Simulation summary

r2SCAN+rVV10 run on AlAs4Na [#62] finished: volume of the unit cell = 559.4 Å³, number of atoms in the cell = 24
PBE0 run on CdI2-type tin diselenide finished: volume of the unit cell = 88.05 Å³, number of formula units Z = 1
MACE-MPA-0 (machine-learned potential) run on O5SSbScZn2 [#1] finished: volume of the unit cell (Z = 1) = 128.0 Å³
LDA run on CsCl-type iron monosilicide finished: volume of the unit cell = 20.08 Å³, number of formula units Z = 1, volume per atom = 10.04 Å³